Calculated properties

Calculations on LaPt3B (space group P4mm) with r²SCAN yield a unit cell volume (Z = 1) of 83.85 Å³. With GGA-PBE, we obtain for Ba2Ni4Ge5 (space group Cmcm) a conventional cell volume (44 atoms) of 832.5 Å³. With GGA-PBE, we obtain for TiN a cell volume V of 76.91 Å³, a number of atoms in the cell of 8 and a volume per atom of 9.614 Å³. Calculations on C16H16FN3O4 (space group P-1) with r2SCAN+rVV10 yield a cell volume V (80 atoms) of 716.0 Å³ and a volume per atom of 8.950 Å³. Calculations on Sc3RuRh2 (space group P-3m1) with GGA-PBEsol yield a unit cell volume (Z = 1) of 96.23 Å³. With GGA-PBEsol, we obtain for ZrTiSi4 (space group Pm) a unit-cell volume of 90.87 Å³ and a number of formula units Z of 1. Calculations on Ni9O10 (space group C2/m) with r2SCAN+U yield a conventional cell volume (Z = 2) of 358.3 Å³. Calculations on Zr3TiS8 (space group P1) with GGA-PBEsol yield a unit-cell volume (12 atoms) of 230.3 Å³ and a volume per atom of 19.19 Å³. With SCAN, we obtain for Cs2ScBiTe4 (space group P2/m) a unit cell volume of 308.7 Å³ and a number of formula units Z of 1. Calculations on Ca2MgTe3 (space group P63/mmc) with r2SCAN+rVV10 yield a unit cell volume of 360.0 Å³ and a number of formula units Z of 2. Calculations on TiTa2Si6 (space group C222) with PET-OMAD-S (machine-learned potential) yield a conventional cell volume of 254.8 Å³ and a number of atoms in the cell of 18. Calculations on Hf2Zr2O (space group P4/mmm) with r²SCAN yield a volume of the conventional unit cell (Z = 1) of 92.40 Å³. Calculations on In3Ga5P6AsSb (space group Cm) with MACE-MPA-0 (machine-learned potential) yield a unit-cell volume of 780.8 Å³ and a number of formula units Z of 2. Calculations on NbWTaSi6 (space group I4mm) with PET-OMat-S (machine-learned potential) yield a volume of the conventional unit cell of 259.3 Å³, a number of atoms in the cell of 18 and a volume per atom of 14.41 Å³. With GGA-PBEsol, we obtain for Sc2InO (space group R-3m) a unit cell volume (hexagonal axes) of 196.7 Å³ and a number of atoms in the cell of 12. Calculations on MgCrFe2B4 (space group Pmmm) with GGA-PBEsol yield a volume of the unit cell of 70.97 Å³ and a number of formula units Z of 1. Calculations on C10H13ClN4O3 (space group P-1) with r2SCAN+rVV10 yield a cell volume of 541.3 Å³, a number of formula units Z of 2 and a volume per atom of 8.730 Å³. Calculations on Ga3P2As (space group P3m1) with r2SCAN-L yield a cell volume of 126.8 Å³ and a number of atoms in the cell of 6. Calculations on V2AtCl5 (space group Pm) with r2SCAN+U+rVV10 yield a unit-cell volume (Z = 1) of 216.9 Å³ and a volume per atom of 27.11 Å³. With r²SCAN, we obtain for Mg12TeS11 (space group P21/m) a volume of the conventional unit cell of 879.8 Å³, a number of atoms in the cell of 48 and a volume per atom of 18.33 Å³. With r2SCAN+rVV10, we obtain for CsBaBi (space group P-62m) a conventional cell volume of 436.3 Å³ and a number of atoms in the cell of 9. Calculations on CdZn4Se5 (space group R3m) with MACE-MPA-0 (machine-learned potential) yield a cell volume V (hexagonal axes) of 747.9 Å³ and a number of formula units Z of 3. Calculations on InSbSeTe2 (space group R3m) with PET-OMat-S+D3(BJ) (machine-learned potential) yield a volume of the conventional unit cell (hexagonal axes) of 872.6 Å³ and a number of formula units Z of 6. Calculations on Fe2Al3Si (space group Fd-3m) with r²SCAN yield a volume of the conventional unit cell (96 atoms) of 1235 Å³.